compound & space group & system & functional & real part of the complex refractive index at 589 nm & birefringence Δn at 589 nm \\
\hline
In₃OBr & R3m, #160 & gap: own, wavelength: 589, thickness: 500 & r²SCAN with independent particles and r²SCAN's gap, at 589 nm & 3.54 & 0.258 \\
BSeF & Amm2 & gap: HSE06, wavelength: 589, thickness: 500 & PBE with independent particles and HSE06's gap, at 589 nm & 1.84 & 0.791 \\